{"compound": "ZnAg₂SiS₄", "space_group": "Pmn2₁", "method": "r2SCAN", "unit-cell volume [Å³]": 332.3, "number of formula units Z": 2}
{"compound": "1T-PtS2", "space_group": "P-3m1", "method": "rVV10", "unit-cell volume (Z = 1) [Å³]": 57.36}
{"compound": "TiTaNbC₃", "space_group": "P3m1", "method": "PET-OMat-S (machine-learned potential)", "unit-cell volume (Z = 1) [Å³]": 65.85}
{"compound": "rock-salt ScSe", "space_group": "Fm3̄m", "method": "r2SCAN+rVV10", "unit-cell volume (Z = 4) [Å³]": 161.0}
{"compound": "NiAs-type CrSb", "method": "PBE", "unit-cell volume (Z = 2) [Å³]": 81.84, "volume per atom [Å³]": 20.46}
{"compound": "In2Ga5As2Sb5", "space_group": "Cm", "method": "PBE+D4", "unit-cell volume (28 atoms) [Å³]": 804.8}
{"compound": "Pb₂BeTeO₆", "space_group": "Fm3̄m", "method": "r2SCAN", "unit-cell volume [Å³]": 466.4, "number of atoms in the cell": 40, "volume per atom [Å³]": 11.66}
{"compound": "LaCCl", "space_group": "C2/m", "method": "r2SCAN+rVV10", "unit-cell volume (Z = 4) [Å³]": 277.8, "volume per atom [Å³]": 23.15}